Computed values

When tetragonal Mg$_{4}$Sn$_{5}$ [I4/mmm, No. 139] is calculated with r2SCAN, the volume of the conventional unit cell is 440.8 Å³, the number of formula units Z is 2 and the volume per atom is 24.49 Å³.